Calculated properties

Q: What does r2SCAN+rVV10 give for C12H8AgF3N2O4S (P-1)?
A: The V_zz(Ag) is -18.3 ×10²¹ V/m², the Ag-site field-gradient asymmetry parameter is 0.19, the V_zz(S) is 2.79 ×10²¹ V/m², the S-site field-gradient asymmetry parameter is 0.15, the S quadrupolar coupling constant C_Q (absolute value) is 4.69 MHz and the highest S NQR frequency is 2.35 MHz.

Task: estimate the r2SCAN result for tetragonal CuNi2La5 (I4/mcm).
Answer: V_zz(Ni) -5.01 ×10²¹ V/m², Ni-site field-gradient asymmetry parameter 0.12, Ni quadrupolar coupling constant C_Q (absolute value) 19.6 MHz, highest Ni NQR frequency 9.83 MHz, V_zz(Cu) 0.74 ×10²¹ V/m² and Cu-site field-gradient asymmetry parameter 0.00

Task: estimate the r2SCAN result for orthorhombic CoFeTa2 (Amm2).
Answer: V_zz(Fe) 4.56 ×10²¹ V/m², Fe-site field-gradient asymmetry parameter 0.89, V_zz(Co) 6.47 ×10²¹ V/m², Co-site field-gradient asymmetry parameter 0.75, Co quadrupolar coupling constant C_Q (absolute value) 65.7 MHz and highest Co NQR frequency 13.2 MHz

Q: What does r2SCAN give for rhombohedral Ni12TbB6 (R-3m)?
A: The V_zz(B) is 0.60 ×10²¹ V/m², the B-site field-gradient asymmetry parameter is 0.47, the B quadrupolar coupling constant C_Q (absolute value) is 0.584 MHz and the highest B NQR frequency is 0.303 MHz.

Q: What does r2SCAN give for monoclinic YLaO2Se (P21/m)?
A: The V_zz(La) is 5.90 ×10²¹ V/m², the La-site field-gradient asymmetry parameter is 0.15, the La quadrupolar coupling constant C_Q (absolute value) is 29.4 MHz, the highest La NQR frequency is 6.29 MHz, the V_zz(Y) is 5.32 ×10²¹ V/m² and the Y-site field-gradient asymmetry parameter is 0.94.

Task: estimate the r2SCAN result for Cs3YF6 (P21/c).
Answer: V_zz(Y) 1.39 ×10²¹ V/m² and Y-site field-gradient asymmetry parameter 0.20

Task: estimate the r2SCAN result for orthorhombic In2Ba2O5 (Pmm2).
Answer: V_zz(Ba) -8.31 ×10²¹ V/m², Ba-site field-gradient asymmetry parameter 0.30, Ba quadrupolar coupling constant C_Q (absolute value) 47.4 MHz and highest Ba NQR frequency 24.1 MHz

Task: estimate the r2SCAN result for tetragonal InAuYCa (P4mm).
Answer: V_zz(Ca) -0.36 ×10²¹ V/m², Ca-site field-gradient asymmetry parameter 0.00, Ca quadrupolar coupling constant C_Q (absolute value) 0.356 MHz, highest Ca NQR frequency 0.076 MHz, V_zz(Y) 1.20 ×10²¹ V/m² and Y-site field-gradient asymmetry parameter 0.00

Q: What does r2SCAN give for BaMgBe2F8 (C2/m)?
A: The V_zz(Ba) is -11.2 ×10²¹ V/m², the Ba-site field-gradient asymmetry parameter is 0.01, the Ba quadrupolar coupling constant C_Q (absolute value) is 63.6 MHz, the highest Ba NQR frequency is 31.8 MHz, the V_zz(Mg) is -1.35 ×10²¹ V/m² and the Mg-site field-gradient asymmetry parameter is 0.36.

Task: estimate the r2SCAN result for MnP-type MoAs (Pnma).
Answer: V_zz(Mo) -4.78 ×10²¹ V/m², Mo-site field-gradient asymmetry parameter 0.61, Mo quadrupolar coupling constant C_Q (absolute value) 2.54 MHz, highest Mo NQR frequency 0.718 MHz, V_zz(As) -6.81 ×10²¹ V/m² and As-site field-gradient asymmetry parameter 0.38

Q: What does r2SCAN give for orthorhombic Hf2FeSrN4 (Cmcm)?
A: The V_zz(Sr) is -5.17 ×10²¹ V/m², the Sr-site field-gradient asymmetry parameter is 0.04, the Sr quadrupolar coupling constant C_Q (absolute value) is 38.1 MHz, the highest Sr NQR frequency is 6.35 MHz, the V_zz(Fe) is 4.68 ×10²¹ V/m² and the Fe-site field-gradient asymmetry parameter is 0.39.

Task: estimate the r2SCAN result for LaMg2Au2Ge2 (R-3m).
Answer: V_zz(La) 4.36 ×10²¹ V/m², La-site field-gradient asymmetry parameter 0.00, La quadrupolar coupling constant C_Q (absolute value) 21.7 MHz, highest La NQR frequency 4.65 MHz, V_zz(Mg) 1.08 ×10²¹ V/m² and Mg-site field-gradient asymmetry parameter 0.00

Q: What does r2SCAN give for tetragonal Ir2Rh4Sc2C (I4/mmm)?
A: The V_zz(Sc) is 0.84 ×10²¹ V/m², the Sc-site field-gradient asymmetry parameter is 0.00, the Sc quadrupolar coupling constant C_Q (absolute value) is 4.44 MHz and the highest Sc NQR frequency is 0.952 MHz.

Task: estimate the r2SCAN result for La2GaGe6 (C2/m).
Answer: V_zz(La) -4.30 ×10²¹ V/m², La-site field-gradient asymmetry parameter 0.95, La quadrupolar coupling constant C_Q (absolute value) 21.4 MHz, highest La NQR frequency 4.15 MHz, V_zz(Ga) -3.97 ×10²¹ V/m² and Ga-site field-gradient asymmetry parameter 0.31

Q: What does r2SCAN give for cubic Sc4Au3AcO12 (Im-3)?
A: The V_zz(Sc) is -0.82 ×10²¹ V/m², the Sc-site field-gradient asymmetry parameter is 0.00, the Sc quadrupolar coupling constant C_Q (absolute value) is 4.38 MHz, the highest Sc NQR frequency is 0.939 MHz, the V_zz(Ac) is 0.00 ×10²¹ V/m² and the V_zz(O) is 11.9 ×10²¹ V/m².

Q: What does r2SCAN give for orthorhombic Al2Au3Sr (Cmcm)?
A: The V_zz(Sr) is 2.02 ×10²¹ V/m², the Sr-site field-gradient asymmetry parameter is 0.44, the Sr quadrupolar coupling constant C_Q (absolute value) is 14.9 MHz, the highest Sr NQR frequency is 2.44 MHz, the V_zz(Al) is -1.08 ×10²¹ V/m² and the Al-site field-gradient asymmetry parameter is 0.74.

Task: estimate the r2SCAN result for tetragonal SnGaZn2Rh4 (P4/mmm).
Answer: V_zz(Sn) 0.58 ×10²¹ V/m² and Sn-site field-gradient asymmetry parameter 0.00

Q: What does r2SCAN give for Ga2SiSe (I-42d)?
A: The V_zz(Ga) is -16.2 ×10²¹ V/m², the Ga-site field-gradient asymmetry parameter is 0.45, the Ga quadrupolar coupling constant C_Q (absolute value) is 66.8 MHz, the highest Ga NQR frequency is 34.5 MHz, the V_zz(Si) is -0.24 ×10²¹ V/m² and the Si-site field-gradient asymmetry parameter is 0.00.

Q: What does r2SCAN+U give for monoclinic V2Zn2Cu3CsO10Cl (C2)?
A: The V_zz(Cs) is 0.86 ×10²¹ V/m², the Cs-site field-gradient asymmetry parameter is 0.57, the Cs quadrupolar coupling constant C_Q (absolute value) is 0.072 MHz, the highest Cs NQR frequency is 0.015 MHz, the V_zz(Zn) is -6.55 ×10²¹ V/m² and the Zn-site field-gradient asymmetry parameter is 0.05.

Q: What does r2SCAN give for tetragonal ZnPdNiMg (I-4m2)?
A: The V_zz(Mg) is -0.41 ×10²¹ V/m², the Mg-site field-gradient asymmetry parameter is 0.00, the Mg quadrupolar coupling constant C_Q (absolute value) is 1.99 MHz, the highest Mg NQR frequency is 0.596 MHz, the V_zz(Ni) is 2.41 ×10²¹ V/m² and the Ni-site field-gradient asymmetry parameter is 0.00.

Q: What does r2SCAN give for tetragonal BiAg4Mg5 (P4/mmm)?
A: The V_zz(Bi) is -16.3 ×10²¹ V/m², the Bi-site field-gradient asymmetry parameter is 0.00, the Bi quadrupolar coupling constant C_Q (absolute value) is 167 MHz and the highest Bi NQR frequency is 27.8 MHz.

Task: estimate the r2SCAN result for RbNaTiF6 (P312).
Answer: V_zz(Rb) -2.29 ×10²¹ V/m², Rb-site field-gradient asymmetry parameter 0.00, Rb quadrupolar coupling constant C_Q (absolute value) 7.40 MHz, highest Rb NQR frequency 3.70 MHz, V_zz(Na) 0.69 ×10²¹ V/m² and Na-site field-gradient asymmetry parameter 0.00

Task: estimate the r2SCAN result for tetragonal Zn5Ni2CoMg2 (P4/mbm).
Answer: V_zz(Mg) -2.34 ×10²¹ V/m², Mg-site field-gradient asymmetry parameter 0.64, Mg quadrupolar coupling constant C_Q (absolute value) 11.3 MHz, highest Mg NQR frequency 3.16 MHz, V_zz(Co) 3.34 ×10²¹ V/m² and Co-site field-gradient asymmetry parameter 0.25

Q: What does r2SCAN give for monoclinic Pt8Mn2Ta (C2/m)?
A: The V_zz(Ta) is 4.54 ×10²¹ V/m², the Ta-site field-gradient asymmetry parameter is 0.51, the Ta quadrupolar coupling constant C_Q (absolute value) is 348 MHz, the highest Ta NQR frequency is 72.6 MHz, the V_zz(Mn) is -1.30 ×10²¹ V/m² and the Mn-site field-gradient asymmetry parameter is 0.75.